DFT results

Q: What does r²SCAN give for LaAgIn [P-6m2]?
A: The CIELAB lightness is 81, the CIELAB a* is -5, the CIELAB b* (+ yellow, − blue) is 14 and the C* (CIELAB color) is 15.

Task: estimate the MACE-MPA-0+D3(BJ) (machine-learned potential) result for SrCaLi2HfSe5 [Cm].
Answer: polycrystalline shear wave velocity 2.311 km/s and elastic-constant Debye temperature T_D 270.5 K

Task: estimate the r²SCAN+rVV10 result for Tl2AgHgCl6 [C2/m].
Answer: average volume per atom 27.5 Å³ per atom

Task: estimate the OFR2 result for Zr8LiPdAg2 [I4/mmm].
Answer: density of states within about 0.4 eV of the Fermi energy 0.744 states/eV per atom

Q: What does r²SCAN+rVV10 give for Y8Te4Se3S [R-3m] (remark: metallic, and in good metals electrons carry most of the heat)?
A: The K/μ is 2.14, the longitudinal wave speed c_L is 4.54 km/s, the sound velocity v_T (shear mode) is 2.44 km/s, the mean sound speed is 2.72 km/s, the Θ_D is 274 K and the minimum lattice thermal conductivity κ_min is 0.60 W m⁻¹ K⁻¹.

Task: estimate the TASK result for Rb2ReBr6 [Fm-3m] (remark: not the ground state).
Answer: maximum local spin moment 2.811 μB

Task: estimate the MACE-MPA-0 (machine-learned potential) result for LuTaN2O [Pmc2_1] (using the LaTaN2O cell parameters).
Answer: lowest zone-center optical phonon frequency (negative if imaginary) 74.78 cm-1

Q: What does r²SCAN give for Zr4InB2Se [P-6m2]?
A: The density of states within about 0.2 eV of the Fermi energy is 0.433 states/eV per atom.

Task: estimate the r²SCAN result for SrAl2O4 [P2_1].
Answer: elastic tensor component C46 2.6 GPa

Task: estimate the HSE result for InAl7Ge8O28 [P1].
Answer: calculated E_gap with SO coupling 5.27 eV, crystal density 4.26 g/cc and signed distance to the hull of all other phases (positive above) 28 meV/atom

Q: What does r²SCAN shifted to the HSE06 gap give for Hf3Pt4Bi4 [I-42m]?
A: The calculated blueshift of the absorption onset from the bandgap is 0.28 eV, the direct absorption onset at α = 10 μm⁻¹ is 1.31 eV, the α at 589 nm (direct transitions only) is 34 per μm and the ideal solar cell efficiency η (thickness L = 0.5 μm, direct absorption) is 12.8 %.

Q: What does r²SCAN give for MgZn2Se3 [I-4m2] (under biaxial strain of -1% in the (001) plane)?
A: The ε_⊥ (normal to the (001) plane) is 1.181 %.

Q: What does r²SCAN+U give for the (101) facet of LuY7Cr8Te8O48 [P-1] (remark: may be polar)?
A: The surface energy γ is 1.35 J m-2.

Q: What does r²SCAN+rVV10 give for Mg2Al2Te5 [P-3m1]?
A: The phononic thermal conductivity κ_ph parallel to the crystallographic a axis at 300 K from the BTE at the r2SCAN level is 4.62 W m⁻¹ K⁻¹, the b-axis lattice thermal conductivity at 300 K from the Boltzmann transport equation with r2SCAN is 4.62 W m⁻¹ K⁻¹, the c-axis lattice thermal conductivity at 300 K from the Boltzmann transport equation with r2SCAN is 0.79 W m⁻¹ K⁻¹, the thermal-conductivity-weighted median phonon mean free path at 300 K from r2SCAN BTE calculations is 24.1 nm, the mean κ_lat at 300 K with no phonon–isotope scattering (r2SCAN phonon BTE) is 3.43 W m⁻¹ K⁻¹ and the four-phonon scattering fraction for heat-carrying modes at 300 K from the Boltzmann transport equation with r2SCAN is 13.4 %.

Q: What does r²SCAN give for Sm4MgRh [F-43m]?
A: The average QTAIM charge of Sm is 0.74 e, the average QTAIM charge of Mg is -0.65 e and the average QTAIM charge of Rh is -2.19 e.

Task: estimate the HSE result for antisite lanthanum on the tungsten sublattice in alpha-La2W2O9 (atomic position 2i: 0.34, 0.35, 0.8).
Answer: ε(+2/+3) − E_v 0.73 eV, E_c − ε(+2/+3) 3.76 eV, ε(+1/+2) − E_v 1.14 eV and E_c − ε(+1/+2) 3.34 eV

Task: estimate the HISS+SOC result for CaB2SnO6 [R-3c] (remark: without LO-TO splitting).
Answer: top zone-centre optical mode 1306 cm-1

Task: estimate the LAK result for Hf4Mo [R-3m] (using the Ta4Mo cell parameters).
Answer: density of states within about 0.2 eV of the Fermi energy 0.713 states/eV per atom

Q: What does vdW-DF-cx give for the (010) facet of Au2ZnAl2 [Pmmn] (t_film = 8.7 Å)?
A: The density of states within about 0.2 eV of the Fermi energy is 0.346 states/eV per atom.

Q: What does HSE give for N on B's site next to N on B's site in h-BN [P63/mmc] (remark: the host may rearrange around N_B–N_B(-1); the host may rearrange around N_B(-1))?
A: The pair binding energy (positive = bound) for E_F at the CBM is 0.29 eV.

Q: What does r²SCAN+rVV10 with HSE06 band edges give for the Pm-3m SrTiO3(110)/R3c BiAlO3(11-20) heterojunction?
A: The valence-band edge of SrTiO3 above that of BiAlO3 is -0.06 eV.

Task: estimate the r²SCAN+rVV10 result for AgAlTeSe [I2_12_12_1].
Answer: shear modulus μ 16 GPa and Young's modulus of elasticity 44 GPa

Task: estimate the HSE06 with spin–orbit coupling result for holes in BaSrGeO4 [P2_12_12_1] (remark: The holes are so heavy that they may hop rather than move in bands, which the calculation assumes).
Answer: thermoelectric power (TEP) at 600 K with doping of 1e+18 per cubic centimetre 817 μV/K, thermoelectric power (TEP) at 600 K with doping of 1e+19 per cubic centimetre 619 μV/K, thermoelectric power (TEP) at 600 K with doping of 1e+20 per cubic centimetre 421 μV/K and thermoelectric power (TEP) at 600 K with doping of 1e+21 per cubic centimetre 225 μV/K

Q: What does r²SCAN give for Al2TeO6 [P4_2/mnm]?
A: The calculated minimum direct band gap with spin-orbit coupling is 3.07 eV.